At the DFT-r2SCAN level, Ir₅MgMo₄ [P4/mmm, #123] shows a real relative permittivity (n² − k²) at 633 nm of -0.77 and an ε2 at 633 nm of 36.

At the r2SCAN+rVV10 shifted to the HSE06 gap level, Ba₂BiGaO [P2₁/m, #11] shows a calculated absorption onset energy minus bandgap of 0.23 eV, a direct absorption onset at α = 10 μm⁻¹ of 1.48 eV, an absorption coefficient at 589 nm from direct transitions of 33 per μm and a η_max of an ideal 0.5 μm thick solar cell (direct transitions only) of 9.1 %.

According to r2SCAN+D3(BJ)-ATM, CdF₆RbY [P312, #149] (in the RbCdBiF₆ lattice) has a calculated energy gap of 5.79 eV.

According to DFT-r2SCAN, the (1 0 2) face of CsF₂NbO₂ [Pc, #7] has a specific surface energy of 0.52 J m⁻².

At the DFT-r2SCAN level, RbCd(NO2)3 [R3] shows a Kurtz–Perry effective second-harmonic generation coefficient dKP of 4.57 pm/V, a max. d_SHG (all polarizations parallel) of 7.29 pm/V and a Miller's delta of 0.834 pm/V.

At the DFT-r2SCAN level, BPt₆ [C2/c, #15] shows a real relative permittivity (n² − k²) at 633 nm of -15 and an ε2 at 633 nm of 18.

At the r2SCAN with HSE06 band edges level, a vacancy on the O sublattice in Bi₂O₁₁Ti₄ [C2/c, #15] (Wyckoff position 8f (0.18, 0.26, 0.72)) (remark: further charges may be stable) shows a ZPL energy for hole capture by the 0 charge state of 2.32 eV, a Franck-Condon shift dFC for capture of a hole by a center of charge 0 of 1.16 eV, a mean phonon energy of the q → q + 1 hole-capture transition with q = 0 of 35 meV, a classical barrier ΔEb for non-radiative hole capture in the 0 charge state of 0.29 eV, a luminescence band maximum for radiative capture of a hole by the defect with charge 0 of 1.16 eV and a full width at half maximum of the emission band at 300 K for hole capture at charge 0 of 0.62 eV.

According to DFT-r2SCAN, Hf₂NiSb [P2₁/m, #11] has a magnetization M of 0.06 Bohr magnetons per atom.